DFT results

tetragonal Ca4SnTe5 (I4/mmm, tetragonal)
functional: r2SCAN+rVV10
formation energy relative to the convex hull: 9 meV atom⁻¹
cohesion energy: 4.07 eV per atom
calculated density: 4.75 g/cc
E_form (SOC): -1.578 eV per atom

hexagonal Hf5Ge3N (P6_3/mcm, hexagonal)
functional: DFT-r2SCAN
mean imaginary dielectric constant ε₂ due to interband transitions at wavelengths of 800 to 2500 nm: 26

monoclinic HgPdP2O7 (C2/c, monoclinic)
functional: r2SCAN + SOC
remark: The undoped crystal's own electrons and holes change the coefficient by 10 μV/K or more up to 10¹⁸ per cm³ at 900 K, and the second set's often at heavier doping and lower temperature too. Those values hang on the gap, and on giving electrons and holes the same relaxation time. r2SCAN usually makes a gap too narrow. HSE06 gives these bands a gap of 3.38 eV; The holes are so heavy that they may hop rather than move in bands, which the calculation assumes
undoped electrical conductivity over relaxation time along the best-conducting direction at 900 K: 0.00083 ×10¹⁸ per Ω m s
second-largest eigenvalue of the σ/τ tensor at zero doping and 900 K: 0.00017 ×10¹⁸ per Ω m s
undoped σ/τ along the least conducting axis at 900 K: 0.00014 ×10¹⁸ per Ω m s

Nb3V2Mo (Cmmm)
functional: DFT-r2SCAN
zz component of the Mo electric-field-gradient tensor in its principal axis system: 1.64 ×10²¹ V/m²
molybdenum electric field gradient (EFG) asymmetry parameter: 0.61
magnitude of e²qQ/h at the Mo site: 0.871 MHz
highest-frequency Mo NQR line: 0.246 MHz

monoclinic PbMg4Te2Se3 (Cm, monoclinic)
functional: DFT-PBEsol
softest optical mode frequency at q = 0 (negative if unstable): 29.36 cm^-1
ε∞ (isotropic average): 6.144
n_avg (long-wavelength limit, mean over directions): 2.479

YAgTe2O8 (I-4)
functional: DFT-r2SCAN
average Ag vibrational frequency ωav: 99 cm^-1
average Y vibrational frequency ωav: 167 cm^-1
average Te vibrational frequency ωav: 219 cm^-1
average O vibrational frequency ωav: 419 cm^-1

trigonal dititanium oxide (10-10) on top of orthorhombic SrSi6N8 (100)
functional: r2SCAN+rVV10
closest atomic contact across the interface: 2.07 Å
interface dipole Δ: -0.26 eV

tetragonal RbKLi2Se2 (P4mm, tetragonal)
functional: DFT-r2SCAN
softest optical mode frequency at q = 0 (negative if unstable): 77.38 cm^-1
ε∞ (isotropic average): 3.731
n_avg (long-wavelength limit, mean over directions): 1.932
optical anisotropy Δn (ne − no): -0.043

YCmSe3 (Cmcm)
functional: r2SCAN+rVV10 shifted to the HSE06 gap
calculated excess of the optical onset over the energy gap: 0.85 eV
direct absorption onset at α = 10 μm⁻¹: 2.78 eV
direct absorption coefficient at 589 nm: 1.7 per μm
η_max of an ideal 0.5 μm thick solar cell (direct transitions only): 12.6 %

orthorhombic CsKHfO3 (Cmcm, orthorhombic)
functional: DFT-r2SCAN
zz component of the Cs electric-field-gradient tensor in its principal axis system: 11.9 ×10²¹ V/m²
cesium electric field gradient (EFG) asymmetry parameter: 0.50
magnitude of e²qQ/h at the Cs site: 0.985 MHz
highest-frequency Cs NQR line: 0.206 MHz
zz component of the K electric-field-gradient tensor in its principal axis system: -2.10 ×10²¹ V/m²
potassium electric field gradient (EFG) asymmetry parameter: 0.71

orthorhombic YMgSn3 (Pbcm, orthorhombic)
functional: DFT-r2SCAN
PDOS(EF) of yttrium 4d orbitals per eV per atom of Y: 0.51
PDOS(EF) of tin 5s orbitals per eV per atom of Sn: 0.049
PDOS(EF) of tin 5p orbitals per eV per atom of Sn: 0.47

IrPd12Pt3 (P4/mmm)
functional: DFT-r2SCAN
μ0M: 0.19 T
spin polarization at the Fermi level: -9 %

tetragonal LaAgAl2Si (I4mm, tetragonal)
functional: DFT-r2SCAN
mean imaginary dielectric constant ε₂ due to interband transitions at wavelengths of 800 to 2500 nm: 38

graphite (carbon) (P6_3/mmc, hexagonal), strained +3% in shear between [11-20] and [0001]
functional: r2SCAN+rVV10
average nearest-neighbor distance: 1.418 Å
distance from carbon to the closest atom in its first coordination shell: 1.418 Å
longest C bond length in the first coordination shell: 1.418 Å

Ag3SiCl2F6 (C2/m)
functional: DFT-r2SCAN
mean net atomic charge of Ag from Bader analysis: 0.85 e
mean net atomic charge of Si from Bader analysis: 3.41 e
mean net atomic charge of Cl from Bader analysis: -0.44 e
mean net atomic charge of F from Bader analysis: -0.85 e

rhombohedral Rb2UTaS6 (R-3m, rhombohedral)
functional: r2SCAN+rVV10
4p orbital population per Rb atom (occupied states): 6.0
band center ε_4p − E_VBM of occupied Rb states: -10.36 eV
6d orbital population per U atom (occupied states): 2.8
5f orbital population per U atom (occupied states): 2.9
band center ε_5f − E_VBM of occupied U states: -1.17 eV
5d orbital population per Ta atom (occupied states): 3.5

orthorhombic K3NbO2S2 (Fmm2, orthorhombic)
functional: DFT-HSE06
calculated direct band gap: 4.22 eV
calculated Eg (with SOC): 4.06 eV

orthorhombic K2NaAlP2 (Ibam, orthorhombic)
functional: r2SCAN+rVV10
highest lattice vibrational frequency: 403 cm^-1
frequency of the uppermost LO branch as q → 0: 402 cm^-1
average phonon wavenumber: 192 cm^-1
ΘD from the first moment of the phonon DOS: 369 K
widest phononic band gap: 11 cm^-1
zero-point vibrational energy (ZPVE): 35.8 meV atom⁻¹

triclinic LiWCl6 (P1, triclinic)
functional: DFT-HSE06
size of the largest magnetic moment inside any tungsten atomic sphere: 0.60 Bohr magnetons

tetragonal EuRhSi3 (I4mm, tetragonal)
functional: DFT-PBEsol
plasma energy of the carriers of each spin: 2.1 eV
single-spin density of states at the Fermi energy: 0.25 per eV per atom
λe-ph (spin-up and spin-down carriers, each): 0.19
transport electron-phonon coupling constant for each spin channel: 0.21

monoclinic LiTiF5 (C2/c, monoclinic), F-site vacancy, Wyckoff site 8f, x = 0.03, y = 0.26, z = 0.46, optimal growth conditions for forming this defect
functional: r2SCAN with HSE06 band edges
remark: further charges may be stable; Its formation energy is below zero at every Fermi level, so either the crystal takes up this defect in bulk, or a competing phase that would limit it isn't listed
charge-state +1 formation energy (EF at the VB maximum): -4.07 eV
charge-state 0 formation energy (EF at the VB maximum): -0.32 eV

Zn2SiO4-III (Pnma), electrons
functional: HSE06 + SOC
thermopower at 300 K for a doping level of 1e+18 cm⁻³: -371 uV/K
thermopower at 300 K for a doping level of 1e+19 cm⁻³: -184 uV/K
thermopower at 300 K for a doping level of 1e+20 cm⁻³: -54 uV/K

rhombohedral YTi30C31 (R-3, rhombohedral)
functional: DFT-r2SCAN
net magnetic moment μ: 0.00 μB/atom

orthorhombic HfNbV (Imma, orthorhombic)
functional: DFT-r2SCAN
maximum sphere-projected spin moment: 1.25 Bohr magnetons
ΔE (lowest non-altermagnetic order minus lowest altermagnetic order): -2.4 meV per magnetic atom